First-principles data

r²SCAN+rVV10 gives lithium titanium selenide (Li$_4$TiSe$_4$) (Pnma) a unit cell volume (Z = 4) of 784.4 Å³.
r²SCAN+rVV10 gives intermetallic Sr$_3$LaBi$_3$ (P2$_1$3) a volume of the conventional unit cell of 1014 Å³, a number of atoms in the cell of 28 and a volume per atom of 36.20 Å³.
MS-PBEl predicts that TiSe (titanium monoselenide) (P$\bar{6}$m2) has a unit-cell volume (Z = 1) of 34.25 Å³.
DFT (PBEsol) gives potassium sodium vanadium selenide (KNa$_2$VSe$_4$) (I$\bar{4}$2m) a cell volume of 459.5 Å³ and a number of formula units Z of 2.
PET-OMat-S (machine-learned potential) gives Ag5Al (P-62m) a unit cell volume (6 atoms) of 104.3 Å³.
r2SCAN meta-GGA predicts that wurtzite zinc oxide (P6$_3$mc) has a unit cell volume (Z = 2) of 47.36 Å³.
MACE-MPA-0 (machine-learned potential) predicts that Ba$_2$SbTaO$_6$ (P4/mmm) has a unit cell volume (Z = 1) of 156.3 Å³.
r²SCAN+rVV10 gives CTeO$_5$ (C2/m) a unit cell volume of 350.3 Å³ and a number of atoms in the cell of 28.
MACE-MPA-0+D3(BJ) (machine-learned potential) gives bismuthinite (Bi2S3) (Pnma) a unit cell volume (Z = 4) of 487.5 Å³.
r2SCAN meta-GGA gives In$_4$N$_2$PAs (P$\bar{4}$2m) a unit cell volume (Z = 1) of 166.1 Å³ and a volume per atom of 20.76 Å³.
GFN1-xTB (tight binding) predicts that gallium aluminum oxide (Ga$_3$AlO$_6$) (Cm) has a unit cell volume of 221.1 Å³ and a number of formula units Z of 2.
MS2 gives Ba$_2$V$_2$Te$_2$O$_{11}$ (P2$_1$/m) a volume of the conventional unit cell (34 atoms) of 553.2 Å³.